Computed values

| Formula | Symmetry | Theory | dNN(V–S) [Å] | dNN(U–S) [Å] | dNN(Na–S) [Å] |
|---|---|---|---|---|---|
| Na3UV2S6 | C2/m | r2SCAN | 2.53 | 2.67 | 2.77 |